compound; space group; method; remark; result
cubic antiperovskite Sr₃SnO; -; MACE-MPA-0 (machine-learned potential); -; "volume of the unit cell 137.4 Å³; number of formula units Z 1"
NiMnO₂(OH)₂; P-3m1; r2SCAN+rVV10; -; cell volume (Z = 1) 70.64 Å³
Ta₂VN₃; Amm2; SevenNet-0 (machine-learned potential); -; "volume of the unit cell 125.0 Å³; number of atoms in the cell 12; volume per atom 10.42 Å³"
Zr₂Nb₂CN; P3m1; optB86b-vdW; -; "conventional cell volume 90.75 Å³; number of formula units Z 1"
Y₂RuGa₄Ge₂; I4/mmm; DFT-r2SCAN; -; unit cell volume (Z = 2) 349.9 Å³
SiSe2; Ibam; SevenNet-l3i5+D3(BJ) (machine-learned potential); -; unit cell volume (12 atoms) 317.3 Å³
Y₃Fe₂Au; P4/mmm; DFT-HSE06; doubtful; "cell volume 138.3 Å³; number of formula units Z 1; volume per atom 23.05 Å³"
KErTe₂; R-3m; r2SCAN+rVV10; -; "volume of the conventional unit cell (hexagonal axes) 413.8 Å³; number of atoms in the cell 12"
SrTiO₃; R3m; DFT-PBEsol; -; "volume of the unit cell (hexagonal axes) 177.7 Å³; number of atoms in the cell 15"
Zn₂SnGeO₆; R3; rigid-ion Morse (force field); -; "unit cell volume (hexagonal axes) 306.4 Å³; number of formula units Z 3; volume per atom 10.21 Å³"
Zr₄SeTe₇; P3m1; rev-vdW-DF2; -; "cell volume 357.9 Å³; number of formula units Z 1"
Nb2C; Pnma; DFT-r2SCAN; -; "volume of the unit cell 168.8 Å³; number of formula units Z 4; volume per atom 14.07 Å³"
GaAl₅P₂As₄; Cm; DFT-PBE; -; unit-cell volume (Z = 2) 543.1 Å³
LuF₃; P-3m1; DFT-r2SCAN; -; unit-cell volume (Z = 1) 55.61 Å³
B20 MnSi; P213; PET-OMat-S (machine-learned potential); -; "conventional cell volume 92.48 Å³; number of formula units Z 4"
MgZrRuAg; P4mm; DFT-PBEsol; -; unit-cell volume (4 atoms) 70.18 Å³